Simulation summary

formula & space group & theory & result \\
\hline
LaYIr2Ga4 & No. 38 & DFT (r2SCAN) & free-carrier plasma energy without interband screening 3.67 eV; smallest principal value of unscreened ħω_p 3.20 eV; lowest bulk plasmon energy 14.36 eV; opaque-surface solar absorptance α_sol 44 %; daylight transmission at 10 nm thickness 26 %; width of the energy range where the principal components of Re ε differ in sign 0.00 eV \\
ScNi2Al5 & No. 71 & DFT (r2SCAN) & free-carrier plasma energy without interband screening 4.97 eV; smallest principal value of unscreened ħω_p 4.86 eV; lowest bulk plasmon energy 15.98 eV; −ε_1/ε_2 at 633 nm 0.04; opaque-surface solar absorptance α_sol 39 %; daylight transmission at 10 nm thickness 17 % \\